| Crystal | Space group | Method | Remark | Result |
|---|---|---|---|---|
| O$_{4}$S$_{5}$U$_{5}$ | #139 | GGA-PBEsol | - | maximum on-site magnetic moment 1.90 μ_B; J$_{s}$ 0.55 T; spin polarization ratio at the Fermi energy (absolute value) 93 %; magnetic energy difference ΔE = E$_{other}$ − E$_{FM}$ (lowest-energy other order) 15 meV per magnetic atom |
| GeMnY | #62 | r²SCAN | - | maximum on-site magnetic moment 3.84 μ_B; J$_{s}$ 0.00 T; spin polarization ratio at the Fermi energy (absolute value) 0.00 %; magnetic energy difference ΔE = E$_{other}$ − E$_{FM}$ (lowest-energy other order) -75 meV per magnetic atom |
| Fe$_{3}$N$_{8}$Zn$_{9}$ | #2 | r²SCAN | - | maximum on-site magnetic moment 3.20 μ_B; J$_{s}$ 0.00 T; spin polarization ratio at the Fermi energy (absolute value) 0.00 %; magnetic energy difference ΔE = E$_{other}$ − E$_{FM}$ (lowest-energy other order) -80 meV per magnetic atom |
| Ca$_{3}$CrO$_{5}$ | #129 | r2SCAN+U | the magnetic order is undecided | maximum on-site magnetic moment 1.52 μ_B; J$_{s}$ 0.00 T; magnetic energy difference ΔE = E$_{other}$ − E$_{FM}$ (lowest-energy other order) -1 meV per magnetic atom |